| compound | space group | method | result |
|---|---|---|---|
| SmGaSe2 | Pm, monoclinic | MACE-MPA-0 (machine-learned potential) | VRH shear modulus G 32.33 GPa; aggregate Young's modulus Y (VRH) 82.55 GPa; isotropic Poisson ratio (VRH) 0.277; polycrystalline longitudinal sound velocity 3.984 km s⁻¹; speed of sound (shear waves, polycrystal) 2.213 km s⁻¹; elastic-constant Debye temperature T_D 255.2 K |
| CsAgMnBr4 | P21/m, monoclinic | HSE06 | largest absolute integrated magnetization in any Mn atomic sphere 4.39 μ_B |